DFT results

MACE-MPA-0 (machine-learned potential) gives Hg₃S₂Se (Cm) a unit cell volume (24 atoms) of 682.1 Å³ and a volume per atom of 28.42 Å³. r2SCAN gives KNa₂IrN₂ (Pnnm) a unit cell volume of 234.2 Å³ and a number of atoms in the cell of 12. r2SCAN gives ScCuZn4 (Pmma) a unit cell volume (Z = 2) of 183.1 Å³. HSE06 gives Gd5YAg4Al2 (I4/mmm) a conventional cell volume (Z = 2) of 591.9 Å³. r2SCAN gives SrCdIn (Pnma) a unit cell volume of 350.8 Å³, a number of formula units Z of 4 and a volume per atom of 29.23 Å³. EAM (force field) gives AlMo (C2/m) (remark: doubtful: it relaxed to a cell whose proportions differ from the given one's by over 8%) a conventional cell volume (Z = 6) of 199.9 Å³. r2SCAN gives lanthanum gallate (LaGaO₃) (Imma) a cell volume V (20 atoms) of 235.8 Å³ and a volume per atom of 11.79 Å³. r2SCAN gives Zr₆GeSb (P4̄) a unit cell volume (32 atoms) of 709.4 Å³ and a volume per atom of 22.17 Å³. MACE-MPA-0 (machine-learned potential) predicts that BaSrBi5Sb (P4/mmm) has a unit cell volume of 265.8 Å³, a number of atoms in the cell of 8 and a volume per atom of 33.23 Å³. r²SCAN+rVV10 predicts that Ba₂YInTe₅ (Cmc2₁) has a unit cell volume of 1310 Å³ and a number of atoms in the cell of 36. PET-OMAD-S (machine-learned potential) gives Zn₄OTe₃ (P4̄3m) a cell volume V (8 atoms) of 184.2 Å³ and a volume per atom of 23.03 Å³. r2SCAN gives ZnIn2S4 (I-4) a cell volume V of 338.3 Å³ and a number of formula units Z of 2. WC predicts that Rb₂O₆IBr (R3m) has a volume of the unit cell (hexagonal axes) of 518.1 Å³ and a number of formula units Z of 3. PBE predicts that AgAl (R3̄m) has a volume of the conventional unit cell (hexagonal axes) of 101.7 Å³ and a number of formula units Z of 3. PBEsol predicts that SbInP2 (Cm) has a unit cell volume of 565.7 Å³ and a number of atoms in the cell of 24. PBEsol predicts that niobium diantimonide (NbSb₂) (Immm) has a volume of the unit cell of 283.0 Å³ and a number of atoms in the cell of 12.